First-principles data

crystal  space group  system  functional  remark  result
RbBrCl₂  R3̄m  +1% biaxial strain in the (0001) plane  evGW@r²SCAN  -  theoretical minimum vertical band gap 6.562 eV
SrPd2SnSb  P4/nmm  -  DFT (r2SCAN)  -  real permittivity ε′ at 633 nm -8.9; ε_2 at 633 nm 9.0
ZnMnInS₄  Imma  -  r²SCAN+SOC  -  spin magnetization 0.33 T
(0 0 1) La₄Ni₂Zn₃ surface  P2/m  outermost layer La, subsurface La and Ni and, on the other side, outermost layer Zn, subsurface Zn  DFT (r2SCAN)  -  mean surface excess energy per unit area 0.93 J/m²; mean direction-averaged surface stress (tensile positive) -0.1 N/m
F4̄3m AlAs(100) covered by Pnnm CuSe₂(101)  -  -  r²SCAN+rVV10  -  shortest nearest-neighbor distance across the interface 2.35 angstrom; interfacial dipole -0.52 eV
TaNb₅Ir₂  P4̄m2  -  DFT (r2SCAN)  -  occupation n_5d per Ta atom 3.9; normalized first moment of the occupied Ta 5d projected density of states about E_F -2.52 eV; occupation n_4d per Nb atom 4.2; normalized first moment of the occupied Nb 4d projected density of states about E_F -2.49 eV; occupation n_5d per Ir atom 7.8; normalized first moment of the occupied Ir 5d projected density of states about E_F -3.62 eV
Rb₂CuBr₃Cl  Immm  -  r²SCAN+rVV10  -  copper site moment 0.46 Bohr magnetons; chlorine site moment 0.08 Bohr magnetons
Ni₂Pd₁₁InTe₄  P4/mmm  -  DFT (PBEsol)  -  elastic shear modulus 37 GPa; Young's modulus 101 GPa
YNi₃Ga₂  P6/mmm  -  DFT (r2SCAN)  -  λ_e-ph 0.30; partial λ of the lowest three phonon branches relative to λ_tot 14 %; T_c 0.00 K; anisotropic T_c 0.00 K; phonon-enhanced Sommerfeld coefficient 8.5 mJ/(K² mol of formula units); DOS at E_F summed over both spin channels 0.46 per eV per atom
CeMgSn  Pnma  -  DFT (r2SCAN)  -  d ln μ/d ln V of the magnetic moment μ 0.20; bulk modulus 52.6 GPa
AuCu3-type HoGa₃  -  -  DFT (r2SCAN)  -  N(E_F) 0.42 per eV per atom
RbPSe₆  Pca2₁  -  PBE+D3  -  heat of formation -0.34 eV/atom
La₂HfIr₄Ge₃  P4̄m2  -  DFT (r2SCAN)  -  plasma frequency ω_p 3.07 eV; square root of the mean-square Fermi velocity 4.17 ×10⁵ m/s; ρ_0λ product 22.7 ×10⁻¹⁶ Ω m²; minimum plasma energy ħω_p 2.36 eV; max. plasma freq. 3.37 eV; ρ × λ (best axis) 18.8 ×10⁻¹⁶ Ω m²
Zr₂Ag₃Al₂  Cmmm  -  DFT (r2SCAN)  -  N(E_F) 0.43 per eV per atom
AgCu5  Cmmm  (010) surface, 10.9 Å film  DFT (PBEsol)  doubtful  density of electronic states g(E) within roughly 0.2 eV on either side of the Fermi level 0.275 states/eV per atom
MnRuAs  P6̄2m  -  PBEsol+DMFT at 600 K with a fixed double counting  -  smaller of the magnetic-ion shares of the valence and conduction band edge states in DMFT, taken as 0 when no gap exists or a wide band sets it 0.00 %; average long-lived magnetic moment of the Mn atoms from DMFT 3.58 Bohr magnetons